First-principles data

r²SCAN run on AgRuVO6 (C2/c) finished: avg. Bader charge (Ag) = 1.13 e, avg. Bader charge (Ru) = 2.15 e, avg. Bader charge (V) = 2.33 e, avg. Bader charge (O) = -0.94 e
r²SCAN run on La7NiPt4 (Cm) finished: avg. Bader charge (La) = 1.32 e, avg. Bader charge (Ni) = -1.57 e, avg. Bader charge (Pt) = -1.92 e
r2SCAN+rVV10 run on Nb2Se2IBr (Imm2) finished: avg. Bader charge (Nb) = 1.34 e, avg. Bader charge (Se) = -0.78 e, avg. Bader charge (I) = -0.49 e, avg. Bader charge (Br) = -0.62 e
r²SCAN run on Ba2Ag2Sn (C2/c) finished: avg. Bader charge (Ba) = 1.19 e, avg. Bader charge (Ag) = -0.65 e, avg. Bader charge (Sn) = -1.07 e
r2SCAN+rVV10 run on KScUSe5 (Cmcm) finished: avg. Bader charge (K) = 0.82 e, avg. Bader charge (Sc) = 1.80 e, avg. Bader charge (U) = 1.94 e, avg. Bader charge (Se) = -0.91 e
r²SCAN run on WIr2Al8 (Immm) finished: avg. Bader charge (W) = -3.39 e, avg. Bader charge (Ir) = -5.01 e, avg. Bader charge (Al) = 1.68 e
r2SCAN+U+rVV10 run on LiWCl6 (P1) finished: avg. Bader charge (Li) = 0.91 e, avg. Bader charge (W) = 2.37 e, avg. Bader charge (Cl) = -0.55 e
r²SCAN run on Pd7InGe2 (I4/mmm) finished: avg. Bader charge (Pd) = -0.26 e, avg. Bader charge (In) = 0.82 e, avg. Bader charge (Ge) = 0.51 e
r²SCAN run on V6CrRh (Cmmm) finished: avg. Bader charge (V) = 0.38 e, avg. Bader charge (Cr) = -0.44 e, avg. Bader charge (Rh) = -1.84 e
r²SCAN run on NiRh3B2 (Ibam) finished: avg. Bader charge (Ni) = 0.19 e, avg. Bader charge (Rh) = -0.10 e, avg. Bader charge (B) = 0.06 e
r²SCAN run on Ag2ZrTi2S6 (P-31m) finished: avg. Bader charge (Ag) = 0.54 e, avg. Bader charge (Zr) = 2.11 e, avg. Bader charge (Ti) = 1.73 e, avg. Bader charge (S) = -1.11 e
r²SCAN run on SrIn2As2O7 (R32) finished: avg. Bader charge (Sr) = 1.71 e, avg. Bader charge (In) = 1.90 e, avg. Bader charge (As) = 1.74 e, avg. Bader charge (O) = -1.28 e